First-principles data

tetragonal MoNi2Si2 (space group #127) was studied in r2SCAN, where its R(450 nm) equals 54 %, its R(550 nm) equals 48 %, its R(633 nm) equals 43 % and its R(650 nm) equals 43 %.
monoclinic Ag5Zn5Ga2 (space group #12) was studied in r2SCAN, where its R(450 nm) equals 76 %, its R(550 nm) equals 79 %, its R(633 nm) equals 80 % and its R(650 nm) equals 80 %.